DFT results

Calculations on the copper aluminum bromide CuAl$_{2}$Br$_{8}$ in C2/m with r2SCAN+rVV10 yield a ΔE$_{hull}$ of 13 meV atom⁻¹, a cohesive energy E$_{c}$ of 3.14 eV atom⁻¹ and a crystallographic density D$_{x}$ of 3.77 g cm⁻³.

With r2SCAN+rVV10, we obtain for the cesium praseodymium dysprosium sulfide Cs$_{4}$Pr$_{3}$DyS$_{8}$ in R$\bar{3}$m a valence-band hole effective mass within the ab plane of 0.75 m0 and a hole mass parallel to the c-axis of 3.8 m0.

With r2SCAN+rVV10, we obtain for amorphous Si60H30C10 at 1.992 g/cm³ (remark: a learned potential made the glass; the alloy has partly unmixed) a pressure in the simulation cell of 0.0 GPa.

With r2SCAN, we obtain for the Ti-Cu compound TiCu$_{2}$ in Cmcm (remark: without LO-TO splitting) a highest phonon wavenumber at q = 0 (without LO–TO splitting) of 276 cm-1.

With r2SCAN+rVV10 with HSE06 band edges, we obtain for O vacancy in α-MoO3 in Pnma (site 4c at 0.23 0.25 0.03, in equilibrium with the phases into which the crystal would decompose) (remark: further charges may be stable) a ΔH$_{f}$ (E$_{F}$ = E$_{VBM}$ + E$_{g}$/2) of 0.79 eV.

With r2SCAN with HSE06 band edges, we obtain for Al on Zr's site in tetragonal SrZrO3 in I4/mcm (remark: The perfect crystal gains by a distortion that a defect or a carrier set off in another calculation, so it is probably unstable at 0 K, and these numbers are for the undistorted form) a PL band width W(300 K) for electron capture by the 0 state of 0.69 eV.

Calculations on the uranium nickel germanide UNiGe in Pnma with r2SCAN yield a 11 component of the elastic stiffness tensor in Voigt notation of 121 GPa, a 12 component of the elastic stiffness tensor in Voigt notation of 51.7 GPa, a 13 component of the elastic stiffness tensor in Voigt notation of 66.7 GPa, a 22 component of the elastic stiffness tensor in Voigt notation of 196 GPa, a 23 component of the elastic stiffness tensor in Voigt notation of 76.1 GPa and a 33 component of the elastic stiffness tensor in Voigt notation of 160 GPa.

With PET-OMAD-S+D3(BJ) (machine-learned potential), we obtain for InGa$_{2}$AlAsSb$_{3}$ in Cm a longitudinal sound velocity v$_{l}$ (polycrystalline) of 4.072 km/s, a v$_{t}$ (polycrystal) of 2.188 km/s and a Debye temperature Θ$_{D}$ from the average sound velocity of 240.8 K.

With r2SCAN, we obtain for a neutral nickel-site vacancy in Gd-Ni compound GdNi$_{3}$ in P3m1 (nickel chemical potential at its upper limit) a formation enthalpy of 0.30 eV.

With r2SCAN + SOC, we obtain for the palladium phosphide PdP$_{2}$ in C2/c (remark: The undoped crystal's own electrons and holes change the coefficient by 10 μV/K or more up to 10¹⁸ per cm³ at 600 K and up to 10¹⁹ at 900 K, and the second set's often at heavier doping and lower temperature too. Those values, of which some even have their sign reversed, hang on the gap, and on giving electrons and holes the same relaxation time. r2SCAN usually makes a gap too narrow. HSE06 gives these bands a gap of 0.99 eV) an intrinsic charge-carrier density (n$_{i}$, 300 K) of 7.3e+14 cm⁻³, an intrinsic charge-carrier density (n$_{i}$, 600 K) of 5.2e+17 cm⁻³ and an intrinsic charge-carrier density (n$_{i}$, 900 K) of 6.7e+18 cm⁻³.

Calculations on a (100) slab of manganese aluminum silicide Mn$_{2}$AlSi in I4/mmm (d$_{slab}$ = 3.7 Å) with SOGGA (remark: doubtful) yield a D(E) averaged from about 0.2 eV below to about 0.2 eV above E$_{F}$ of 1.028 states/eV per atom and a spin polarization near the Fermi level of -43.30 %.

Calculations on the Y-Pd-Al compound YPd$_{2}$Al$_{3}$ in P6/mmm with r2SCAN yield an E$_{form}$ of -0.92 eV atom⁻¹.

With r2SCAN, we obtain for the Ti-W-Fe compound Ti$_{2}$W$_{5}$Fe$_{6}$ in R$\bar{3}$m a crystallographic density D$_{x}$ of 12.54 g cm⁻³, an energy relative to the most stable decomposition products of 134 meV atom⁻¹, a cohesive energy E$_{c}$ of 5.91 eV atom⁻¹ and an electronic density of states at the Fermi level N(E$_{F}$) of 0.83 per eV per atom.

With r2SCAN, we obtain for Cu$_{3}$SbS$_{4}$ in P$\bar{4}$3m a Cu 3d contribution to N(E$_{F}$) in states per eV per Cu atom of 0.22, a Sb 5s contribution to N(E$_{F}$) in states per eV per Sb atom of 0.084, a Sb 5p contribution to N(E$_{F}$) in states per eV per Sb atom of 0.026 and a S 3p contribution to N(E$_{F}$) in states per eV per S atom of 0.21.

With r2SCAN with HSE06 band edges, we obtain for an oxygen-site vacancy in 3R-LaCuO$_{2}$ (remark: further charges may be stable) a number of unpaired electrons in the +2 charge state of 0.00, a number of unpaired electrons in the +1 charge state of 1 and a number of unpaired electrons in the 0 charge state of 0.00.

With PBEsol, we obtain for BaScAlO4 in Imma an average volume per atom of 13.5 A^3/atom.